Calculated properties

According to r2SCAN+rVV10, Mn2VS6 (space group C2/m) has a mean Bader effective charge Q_B of Mn of 1.30 e, a mean Bader effective charge Q_B of V of 1.59 e and a mean Bader effective charge Q_B of S of -0.70 e.